Formula & Space group & Functional & Cell volume (Z = 2) [Å³] \\
\hline
MgMnSi & P4/nmm, #129 & PET-OMat-S (machine-learned potential) & 93.01 \\